r2SCAN meta-GGA run on tetragonal CuRhFe (space group No. 107) finished: unit cell volume (6 atoms) = 76.38 Å³